ZrPd5Pt6 in Immm, No. 71 was studied in r2SCAN meta-GGA, where its worst-axis resistivity scaling figure of merit ρ0 × λ equals 12.4 ×10⁻¹⁶ Ω m².
Cu2SnTe3 in Fdd2 was studied in r²SCAN+rVV10, where its mean atomic volume equals 28.2 Å³/atom.
Ti on Al's site next to Y on Al's site in alpha-Al2O3 in R-3c was studied in HSE06 hybrid DFT, where its binding energy Eb (EF at the VBM, isolated defects minus complex) equals -0.09 eV, its binding energy Eb (EF at midgap, isolated defects minus complex) equals 0.19 eV, its binding energy Eb (EF at the CBM, isolated defects minus complex) equals 0.41 eV and its binding energy Eb (neutral pair from neutral constituents, isolated defects minus complex) equals 0.08 eV.
Ba2CdBr6 in P21/c was studied in r²SCAN+rVV10, where its Ba root mean square displacement (1D RMSD) at 298 K equals 0.140 angstrom, its Cd root mean square displacement (1D RMSD) at 298 K equals 0.145 angstrom and its Br root mean square displacement (1D RMSD) at 298 K equals 0.148 angstrom.
Within HSE06 hybrid DFT, Co on Ca's site in SrCa5S6 in C2/m (site 4h at 0 0.17 0.5) is found to have a transition level ε(+1/0) measured from the VBM of 0.09 eV, a transition level ε(+1/0) measured down from the CBM of 3.34 eV, a transition level ε(0/−1) measured from the VBM of 2.40 eV and a transition level ε(0/−1) measured down from the CBM of 1.03 eV.
Sc2AlMoO6 in R3, No. 146 was studied in r²SCAN+U, where its compression modulus equals 205 GPa.
Y7CoS5 in Cmcm, No. 63 was studied in r2SCAN meta-GGA, where its electric field gradient Vzz at Co equals -4.09 ×10²¹ V/m², its η of the EFG at Co equals 0.18, its abs(CQ) for Co equals 41.5 MHz and its highest Co NQR frequency equals 8.87 MHz.
Within r2SCAN meta-GGA, SrCaPtAu in F-43m, No. 216 is found to have an ε2 at 3 eV excluding the intraband (Drude) term of 8.3 and an ε2 at 5 eV excluding the intraband (Drude) term of 4.7.
C8H6Mn2O6S3 in P2_1/m, No. 11 was studied in r²SCAN+rVV10, where its dNN(H–C) equals 1.09 angstrom, its dNN(C–O) equals 1.15 angstrom, its dNN(Mn–C) equals 1.78 angstrom, its dNN(C–S) equals 1.80 angstrom and its S–S nearest-neighbor distance equals 2.05 angstrom.
ErSiO in R-3m, No. 166 was studied in r²SCAN+rVV10, where its volumetric mass density equals 7.07 g/cm3 and its energy above the lowest-energy combination of other phases equals -6 meV per atom.
S replacing O in α-MoO3 (4c site (0.23, 0.25, 0.03)) was studied in r²SCAN+rVV10 with HSE06 band edges (remark: further charges may be stable), where its transition level ε(+4/+2) measured from the VBM equals 1.74 eV, its transition level ε(+4/+2) measured down from the CBM equals 1.53 eV, its transition level ε(+2/0) measured from the VBM equals 1.91 eV and its transition level ε(+2/0) measured down from the CBM equals 1.36 eV.
Within DFT (PBEsol), RbCrS2 in R3m, No. 160 ((10-10) in-plane biaxial strain of +1%) is found to have a frequency of the lowest Γ-point optical mode (negative values denote imaginary frequencies) of 82.38 cm^-1.
Within r²SCAN shifted to the HSE06 gap, CsCaAsO4 in P21/m is found to have a static index of refraction (electronic only) of 1.66, a high-frequency dielectric constant of 2.74, a refractive index n (λ = 589 nm) of 1.67, a birefringence Δn at long wavelengths of 0.035, a birefringence value (Δn) at λ = 589 nm of 0.036 and an Abbe number (νd) of 54.
Within a calculation of the electrons' pair interaction (RPA screening on LDA's bands), K2Ba2Pt in R-3m is found to have a Fermi-surface-averaged screened Coulomb interaction μ of 0.29.
SrAu2F8 in I422, No. 97 was studied in r2SCAN meta-GGA, where its αe equals 6.93 and its average energy of the polar longitudinal-optic modes equals 34 meV.
The (100) surface of TaNi3 in Pmmn (slab: large) was studied in RPBE, where its oxygen adsorption energy calculated with the RPBE functional equals -0.95 eV.
Within HSE06 with spin–orbit coupling, electrons as charge carriers in In4Te3 in Pnnm, No. 58 is found to have a S at carrier concentration 1e+18 cm⁻³ and T = 900 K of -215 μV K⁻¹, a S at carrier concentration 1e+19 cm⁻³ and T = 900 K of -336 μV K⁻¹, a S at carrier concentration 1e+20 cm⁻³ and T = 900 K of -208 μV K⁻¹ and a S at carrier concentration 1e+21 cm⁻³ and T = 900 K of -77 μV K⁻¹.
Within r2SCAN meta-GGA, PbZnVO4(OH) in Pnma, No. 62 (remark: has imaginary modes; without LO-TO splitting) is found to have a highest phonon wavenumber at q = 0 (without LO–TO splitting) of 3405 cm^-1.
LiLuPdSn in F-43m was studied in SG4 (remark: doubtful), where its mean high-frequency relative permittivity equals 21.29 and its polarization-averaged long-wavelength refractive index equals 4.614.
Within r2SCAN meta-GGA, Cr2CAs in P6_3/mmc, No. 194 is found to have an electric field gradient Vzz at Cr of 0.48 ×10²¹ V/m², a η of the EFG at Cr of 0.00, an abs(CQ) for Cr of 1.74 MHz, a highest Cr NQR frequency of 0.871 MHz, an electric field gradient Vzz at C of 0.32 ×10²¹ V/m² and a η of the EFG at C of 0.00.
The (110) facet of beta-Fe2O(PO4) (a half-occupied layer of Fe2O4 termination above OP, Fe2O4 and OP, pattern: 1 of 2 that end so) was studied in r2SCAN meta-GGA, where its directionally averaged tensile surface stress equals 0.2 N/m.
Fe2RhPd5 in Pbam was studied in r2SCAN meta-GGA, where its mean atomic volume equals 14.3 Å³/atom.
Ba2PtZn3Ga4 in P-4m2, No. 115 was studied in r2SCAN meta-GGA, where its ε2 at 0.5 eV excluding the intraband (Drude) term equals 58, its ε2 at 0.75 eV excluding the intraband (Drude) term equals 40, its ε2 at 1 eV excluding the intraband (Drude) term equals 27, its ε2 at 1.25 eV excluding the intraband (Drude) term equals 31, its ε2 at 1.5 eV excluding the intraband (Drude) term equals 27 and its ε2 at 2 eV excluding the intraband (Drude) term equals 16.
Within MACE-MPA-0 (machine-learned potential), ordered Ti0.5Hf0.5Zn2 in F-43m, No. 216 (remark: without LO-TO splitting) is found to have a highest phonon wavenumber at q = 0 (without LO–TO splitting) of 247 cm^-1.
Within r2SCAN meta-GGA, Sc2GeTe in P6_3/mmc, No. 194 is found to have an occupation n_5s per Te atom of 1.7, an EF-referenced center of mass of the occupied Te 5s partial DOS of -11.82 eV, an occupation n_5p per Te atom of 4.6 and an EF-referenced center of mass of the occupied Te 5p partial DOS of -3.44 eV.
Within r2SCAN meta-GGA, the Sr2ZnMoO6(101) surface in I4/m, No. 87 (a half-occupied layer of Zn termination above O) is found to have a surface energy per unit area of 1.03 J/m2.
Within HSE06 hybrid DFT, the La2Pd6B(0001) surface in R-3m, No. 166 (15.4 Å thick film) is found to have a calculated bandgap energy of 0.00 eV.
Sc6BiSb2Te3 in C2/m, No. 12 was studied in r²SCAN+rVV10, where its ΔEf equals -1.20 eV/atom.
Within r²SCAN+rVV10, Amm2 BaTiO3(010) on P213 ZrOS(110) is found to have a work of separation of 1.56 J/m2, a minimum atom–atom distance between film and substrate of 2.08 angstrom and an interface dipole potential step ΔV of -1.96 eV.
Ag replacing Zn neighboring H at an interstitial site in sphalerite (ZnS) was studied in HSE06 hybrid DFT (remark: shallow levels aren't counted), where its most positive stable net charge equals 1 e and its lowest stable charge state q_min equals -2 e.
Cs4AuSe in I4_1/amd, No. 141 was studied in r2SCAN meta-GGA, where its average partial charge on cesium by Bader partitioning equals 0.67 e, its average partial charge on gold by Bader partitioning equals -1.16 e and its average partial charge on selenium by Bader partitioning equals -1.51 e.
The (211) surface of Y3Ni6Ga2 in Im-3m (ending in half a plane of Ga over Y) was studied in r2SCAN meta-GGA, where its electron work function equals 3.07 eV.